Within DFT-r2SCAN, LaIrPtAl2 [P4/nmm] is found to have an ε2 at 3 eV excluding the intraband (Drude) term of 10 and an ε2 at 5 eV excluding the intraband (Drude) term of 7.1.
Within DFT-r2SCAN, Au1 Nb1 Ni4 [F-43m] is found to have an ε2 at 3 eV excluding the intraband (Drude) term of 18 and an ε2 at 5 eV excluding the intraband (Drude) term of 6.5.
Within DFT-r2SCAN, Au1 In1 Ni2 [P4/mmm] is found to have an ε2 at 0.5 eV excluding the intraband (Drude) term of 43, an ε2 at 0.75 eV excluding the intraband (Drude) term of 78, an ε2 at 1 eV excluding the intraband (Drude) term of 74, an ε2 at 1.25 eV excluding the intraband (Drude) term of 39, an ε2 at 1.5 eV excluding the intraband (Drude) term of 24 and an ε2 at 2 eV excluding the intraband (Drude) term of 16.
Within DFT-r2SCAN, As2 Au1 [Pnnm] is found to have an ε2 at 0.5 eV excluding the intraband (Drude) term of 17, an ε2 at 0.75 eV excluding the intraband (Drude) term of 23, an ε2 at 1 eV excluding the intraband (Drude) term of 25, an ε2 at 1.25 eV excluding the intraband (Drude) term of 25, an ε2 at 1.5 eV excluding the intraband (Drude) term of 26 and an ε2 at 2 eV excluding the intraband (Drude) term of 23.